compound  space group  case  functional  spectral weight on magnetic ions normalised to the total at the poorer edge of the DMFT energy gap, assigned 0 if there is no gap or a broad band sets it [%]  electronic heat capacity coefficient by DMFT [mJ/(mol K²)]
CsNi2Se2  Cmmm  double counting: fixed, kelvin: 600  PBEsol+DMFT at 600 K with a fixed double counting  0.0  27.5